Computed values

Cu2CeTl2Se4 (C2/m) by a photodiode's simulation (drift-diffusion, with HSE06's gap and carriers and r2SCAN's spectrum) (remark: for evenly absorbed light, since the calculation absorbs none) → photocurrent density at saturation 0.6 A/cm²